Calculated properties

NaH2ICl8 in #12 by r²SCAN+rVV10 shifted to the HSE06 gap => n (λ = 589 nm, E at 8° to a) 2.22, n (E ∥ b, λ = 589 nm) 2.23, refractive index at 589 nm nearly normal to the ab plane 2.27
Sn2Pd2TiHf in #6 by r²SCAN shifted to the HSE06 gap => 589 nm refractive index for polarization 28° off the c-axis 5.19, n (λ = 589 nm, E at 47° to a) 5.23, n (E ∥ b, λ = 589 nm) 5.36
SrNa5Cl7 in #63 by r²SCAN shifted to the HSE06 gap => refractive index for 589 nm light polarised parallel to the a-axis 1.65, n (E ∥ b, λ = 589 nm) 1.64, index of refraction along c at a wavelength of 589 nm 1.63
Ba2CaV2O8 in R-3m by r²SCAN shifted to the HSE06 gap => index of refraction at 589 nm for light polarized perpendicular to the c-axis 1.99, index of refraction along c at a wavelength of 589 nm 2.03
BaCaMgBr6 in P-31c by r²SCAN+rVV10 shifted to the HSE06 gap => index of refraction at 589 nm for light polarized perpendicular to the c-axis 1.80, index of refraction along c at a wavelength of 589 nm 1.79
PuCeSrN3 in #11 by r²SCAN shifted to the HSE06 gap => 589 nm refractive index for polarization 32° off the c-axis 2.42, n (E ∥ b, λ = 589 nm) 2.73, n (λ = 589 nm, E at 20° to a) 2.96
TaTe4I in P-1 by r²SCAN+rVV10 shifted to the HSE06 gap => refractive index for 589 nm light polarised parallel to the a-axis 2.11, refractive index at 589 nm in a direction 24° from the b axis 3.63, 589 nm refractive index for polarization 50° off the c-axis 4.67
UPm2O6 in #71 by r²SCAN shifted to the HSE06 gap => refractive index for 589 nm light polarised parallel to the a-axis 2.38, n (E ∥ b, λ = 589 nm) 2.35, index of refraction along c at a wavelength of 589 nm 2.39
C12H22Se2Si2 in P-1 by r²SCAN+rVV10 shifted to the HSE06 gap => refractive index at 589 nm in a direction 33° from the b axis 1.69, n (λ = 589 nm, E at 37° to a) 1.74, 589 nm refractive index for polarization 23° off the c-axis 1.86
HfPb2S4 in #55 by r²SCAN+rVV10 shifted to the HSE06 gap => refractive index for 589 nm light polarised parallel to the a-axis 3.84, n (E ∥ b, λ = 589 nm) 3.29, index of refraction along c at a wavelength of 589 nm 3.49
TiMnSm2O6 in #14 by r²SCAN+U shifted to the HSE06 gap => 589 nm refractive index for polarization 21° off the c-axis 2.21, n (λ = 589 nm, E at 13° to a) 2.25, n (E ∥ b, λ = 589 nm) 2.26
Mg2As2O5 in #2 by r²SCAN shifted to the HSE06 gap => 589 nm refractive index for polarization 26° off the c-axis 1.87, refractive index at 589 nm in a direction 44° from the b axis 1.91, n (λ = 589 nm, E at 49° to a) 1.92
C6H2Ag2N2O4 in #78 by r²SCAN+rVV10 shifted to the HSE06 gap => index of refraction at 589 nm for light polarized perpendicular to the c-axis 2.17, index of refraction along c at a wavelength of 589 nm 1.88
Cr2La2BaO7 in #139 by r²SCAN+U shifted to the HSE06 gap => index of refraction at 589 nm for light polarized perpendicular to the c-axis 2.17, index of refraction along c at a wavelength of 589 nm 2.23
Na2ZnGeBr6 in R3 by r²SCAN+rVV10 shifted to the HSE06 gap => index of refraction at 589 nm for light polarized perpendicular to the c-axis 1.99, index of refraction along c at a wavelength of 589 nm 1.89
Sc2Ba2O5 in #15 by r²SCAN shifted to the HSE06 gap => 589 nm refractive index for polarization 38° off the c-axis 1.89, n (E ∥ b, λ = 589 nm) 1.92, n (λ = 589 nm, E at 40° to a) 1.96
SbP3Se9 in #9 by r²SCAN+rVV10 shifted to the HSE06 gap => refractive index for 589 nm light polarised parallel to the a-axis 3.29, n (E ∥ b, λ = 589 nm) 3.37, RI (λ = 589 nm, ⊥ ab plane) 3.78
SrAgF4 in I41/a by r²SCAN shifted to the HSE06 gap => index of refraction at 589 nm for light polarized perpendicular to the c-axis 1.72, index of refraction along c at a wavelength of 589 nm 1.53
V2UO6 in #136 by r²SCAN+U shifted to the HSE06 gap => index of refraction at 589 nm for light polarized perpendicular to the c-axis 3.04, index of refraction along c at a wavelength of 589 nm 2.59
PdNaCsH2 in #107 by r²SCAN shifted to the HSE06 gap => index of refraction at 589 nm for light polarized perpendicular to the c-axis 3.35, index of refraction along c at a wavelength of 589 nm 2.09
ScNa3Sb2Te6 in #12 by r²SCAN+rVV10 shifted to the HSE06 gap => n (E ∥ b, λ = 589 nm) 4.70, refractive index at 589 nm nearly normal to the bc plane 4.53, 589 nm refractive index for polarization 8° off the c-axis 3.78
Ac3TmP2N6 in #164 by r²SCAN shifted to the HSE06 gap => index of refraction at 589 nm for light polarized perpendicular to the c-axis 2.79, index of refraction along c at a wavelength of 589 nm 2.82
Sr5SiSb2 in #62 by r²SCAN+rVV10 shifted to the HSE06 gap => refractive index for 589 nm light polarised parallel to the a-axis 3.88, n (E ∥ b, λ = 589 nm) 3.66, index of refraction along c at a wavelength of 589 nm 4.16
PuCr2Rb3Se6 in #12 by r²SCAN+rVV10 shifted to the HSE06 gap => RI (λ = 589 nm, ⊥ ab plane) 2.48, n (E ∥ b, λ = 589 nm) 3.11, refractive index for 589 nm light polarised parallel to the a-axis 3.12
HoCsS2 in #166 by r²SCAN+rVV10 shifted to the HSE06 gap => index of refraction at 589 nm for light polarized perpendicular to the c-axis 2.29, index of refraction along c at a wavelength of 589 nm 2.23
hilgardite-4M (Ca2B5O9Cl·H2O) by r²SCAN shifted to the HSE06 gap => n (E ∥ b, λ = 589 nm) 1.64, 589 nm refractive index for polarization 8° off the c-axis 1.65, refractive index at 589 nm nearly normal to the bc plane 1.67; vs measured: refractive index 1.636 (hilgardite, at 589 nm, single listed value)
Bi2Ge2Se5 in #164 by r²SCAN+rVV10 shifted to the HSE06 gap => index of refraction at 589 nm for light polarized perpendicular to the c-axis 6.72, index of refraction along c at a wavelength of 589 nm 6.59
Al2Zn3Te6 in #146 by r²SCAN+rVV10 shifted to the HSE06 gap => index of refraction at 589 nm for light polarized perpendicular to the c-axis 2.96, index of refraction along c at a wavelength of 589 nm 3.01
Os2RbCsO8 in #12 by r²SCAN+rVV10 shifted to the HSE06 gap => n (λ = 589 nm, E at 12° to a) 1.56, n (E ∥ b, λ = 589 nm) 1.65, 589 nm refractive index for polarization 12° off the c-axis 1.69
Zr4O5N2 in #1 by r²SCAN shifted to the HSE06 gap => refractive index at 589 nm nearly normal to the ab plane 2.40, 589 nm refractive index for polarization 48° off the c-axis 2.44, n (λ = 589 nm, E at 32° to a) 2.46
RbNdW2O8 in C2/c by r²SCAN shifted to the HSE06 gap => 589 nm refractive index for polarization 59° off the c-axis 2.06, n (λ = 589 nm, E at 19° to a) 2.10, n (E ∥ b, λ = 589 nm) 2.10
Ga3O3N in Pm by r²SCAN shifted to the HSE06 gap => n (λ = 589 nm, E at 3° to a) 1.90, refractive index at 589 nm nearly normal to the ab plane 1.91, n (E ∥ b, λ = 589 nm) 1.93